First-principles data

compound & symmetry & functional & result \\
\hline
Sc3CoC4/AlN(0001) Schottky junction & - & r²SCAN & specific interfacial energy 1.82 J/m^2 \\
SrTh(BO3)2 & R-3 & r²SCAN & occupation n_2p per O atom 4.9; occupied O 2p band centre relative to the VBM -2.41 eV \\